Calculated properties

Ba8Al10O41B12 (001) in P-1 (2 Ba termination above O6B) was studied in r2SCAN, where its occupied surface-state energy referenced to the valence band top equals 0.11 eV and its average surface stress (fxx + fyy)/2 (positive in tension) equals -0.1 N/m. Within r²SCAN+rVV10, cubic Cu3TaSe4(100) on a cubic BeSe(100) substrate is found to have an ideal work of separation of 0.50 J m-2, a smallest cross-interface atomic separation of 2.27 Å and a potential step due to the interface dipole of -1.36 eV. Within r2SCAN, Sc6As5Se in R3m is found to have an incompressibility of 90 GPa. Within r²SCAN+U+rVV10, NpMnNaBr6 in P-31c is found to have a net magnetic moment μ of 0.00 μB per atom. Mo3IrLiO8 (11-20) in P6_3mc was studied in r²SCAN+U, where its surface ionisation energy equals 5.93 eV. Within HSE06, Zn3Al in I4/mmm is found to have a lowest q = 0 optical phonon frequency ν_opt (minus sign if imaginary) of 101.1 1/cm. Within time-dependent r²SCAN, thortveitite-type Sc2Si2O7 is found to have a main EELS peak energy (TDDFT) of 24.5 eV. Va_Sr in ferroelectric Ta2Bi2SrO9 (under the most favorable growth conditions for the defect) was studied in r²SCAN with HSE06 band edges (remark: further charges may be stable), where its midgap formation energy equals 1.13 eV. NpCu2Ra2S5 in C2/m was studied in r2SCAN, where its electron band mass equals 7.80 m_e. CuNiSr2Sb2 in P-6m2 (under biaxial strain of +2.4% in the (0001) plane, other dimensions fixed) was studied in PBEsol, where its theoretical VBM–CBM gap equals 0.00 eV. Ac2GeCl2 in P-3m1 was studied in r²SCAN+rVV10, where its mean vibrational wavenumber of the Ac sublattice equals 78 1/cm, its mean vibrational wavenumber of the Ge sublattice equals 138 1/cm and its mean vibrational wavenumber of the Cl sublattice equals 157 1/cm. Cu2Fe4Sc5Zr in I4/mmm was studied in PBEsol, where its E_mix (ref. Sc3Fe2Cu and Zr3Fe2Cu, both P4/mmm) equals -36.90 meV atom⁻¹. Zr2GeC MAX phase (+1.5% (0001) biaxial strain) was studied in PBEsol, where its volume per atom equals 16.4 Å³/atom. Within r2SCAN, Zn5Cu2Ru in I4/mmm is found to have an incompressibility of 146 GPa. Within r2SCAN, P_S (site 4 of 4) in a sheet of TiHf3S4Se4 (sublattice concentration 1/12) is found to have a length of lattice vector a of 3.656 Å, a lattice parameter b of 12.61 Å, an out-of-plane distance between the outermost atoms of 3.212 Å, an average distance from the impurity site to the 3 nearest atoms of 2.524 Å and a relative change in area per atom of -0.730 %. Within r²SCAN+rVV10 with HSE06 band edges, the rhombohedral CuInO2(11-20)/rhombohedral SrCN2(01-12) heterointerface is found to have a VBM of the film relative to the substrate of 0.90 eV and a CBM of the film relative to the substrate of -1.82 eV. Within HSE06, MoCuO3F2 in P2_1/m is found to have a theoretical VBM–CBM gap of 4.12 eV. UCr3Na3Se8 in R-3m was studied in r2SCAN, where its modulus of the Cr atomic spin moment with SO coupling equals 3.08 Bohr magnetons, its modulus of the U atomic spin moment with SO coupling equals 1.67 Bohr magnetons and its total spin magnetization with SOC equals 10.91 μB per formula unit. Within r²SCAN+rVV10 with HSE06 band edges, the cubic CsF(100)/cubic BaSnO3(100) heterointerface is found to have a VBM of the film relative to the substrate of -2.34 eV and a CBM of the film relative to the substrate of 2.42 eV. Within HSE06, NbBi2LiO6 in R3 (ordered, space group R3, 40% unlike pairs) (remark: doubtful: it includes the strain energy of another functional's geometry) is found to have a total energy with respect to the R3 configuration with 71% unlike-atom pairs of 68.03 meV atom⁻¹. PdAs2O6 in Pmna was studied in r2SCAN, where its average atomic basin volume of palladium from Bader analysis equals 20.8 Å3, its average atomic basin volume of arsenic from Bader analysis equals 8.2 Å3 and its average atomic basin volume of oxygen from Bader analysis equals 16.1 Å3. Within r2SCAN, Mg2CdS3 in Fdd2 is found to have an average Bader charge of Mg of 1.68 e, an average Bader charge of Cd of 0.93 e and an average Bader charge of S of -1.43 e. Within HSE06, GaAuRb2H6 in Cm is found to have a theoretical minimum vertical gap between the valence and conduction bands of 4.88 eV, a theoretical Eg (with SOC) of 4.69 eV and a theoretical lowest direct bandgap including spin-orbit interaction of 4.73 eV. In3Au2AgY3 (10-10) in P-62m (In termination above Au) was studied in r2SCAN, where its workfunction equals 4.42 eV.